DFT results

compound	space group	functional	remark	result
Ni2CoHf2MgSb3	#8	r²SCAN	-	conventional cell volume 331.7 Å³; number of atoms in the cell 18
VMoTaO6	P-421m	GGA-PBEsol	-	conventional cell volume 193.4 Å³; number of formula units Z 2; volume per atom 10.74 Å³
Mo3KTe3	#176	r2SCAN+rVV10	-	cell volume 369.0 Å³; number of atoms in the cell 14
AuBa2NaO4	#123	r²SCAN	-	cell volume (Z = 1) 134.2 Å³
AlZrSc2	#123	r²SCAN	-	cell volume V (Z = 1) 86.88 Å³; volume per atom 21.72 Å³
NbBi	I41md	GGA-PBE	-	unit cell volume (8 atoms) 185.5 Å³
PtPdSi	P4/nmm	GGA-PBEsol	-	unit cell volume 88.68 Å³; number of formula units Z 2; volume per atom 14.78 Å³
GaAlN2	P4/mmm	GGA-PBE	-	unit cell volume (4 atoms) 36.49 Å³
Pd	Fm-3m	GGA-PBEsol	-	unit-cell volume (4 atoms) 57.79 Å³
MgPbSSe	#156	DFT-LDA	-	cell volume 119.2 Å³; number of formula units Z 1
Ni5CuLi2	#139	HSE	doubtful	cell volume V 187.1 Å³; number of formula units Z 2
Al4Cu4Sr	#87	r²SCAN	-	volume of the conventional unit cell 318.6 Å³; number of formula units Z 2
Pb2TiZrO6	P4/mmm	r²SCAN	-	conventional cell volume 133.0 Å³; number of atoms in the cell 10; volume per atom 13.30 Å³
ZnSrSeTe	#160	GGA-PBE	-	unit cell volume (hexagonal axes, 12 atoms) 332.3 Å³
InPtSr	#189	r²SCAN	-	volume of the conventional unit cell (9 atoms) 219.8 Å³
MgTaPt2	Fm-3m	GGA-PBEsol	-	cell volume V (16 atoms) 257.7 Å³
W2MgCaO8	#82	HSE	-	unit cell volume (24 atoms) 290.3 Å³
SnAlNb6	#200	PET-MAD-S 1.6 (machine-learned potential)	-	volume of the conventional unit cell (Z = 1) 145.5 Å³
Ni5Fe	#123	r2SCAN+rVV10	-	volume of the unit cell 63.69 Å³; number of formula units Z 1; volume per atom 10.61 Å³
AgLa2Si2	#12	GGA-PBEsol	-	cell volume V 467.9 Å³; number of atoms in the cell 20
AuAg3Ca2Si2S8	#3	PET-OMAD-S (machine-learned potential)	-	cell volume 330.6 Å³; number of atoms in the cell 16
AuPt2Ti3	#123	r²SCAN	-	cell volume V (Z = 1) 96.46 Å³; volume per atom 16.08 Å³
sodium orthonitrate	#31	r²SCAN	-	cell volume V (16 atoms) 198.9 Å³
ZnSiO3	R-3c	MACE-MPA-0 (machine-learned potential)	-	conventional cell volume (hexagonal axes, 30 atoms) 336.6 Å³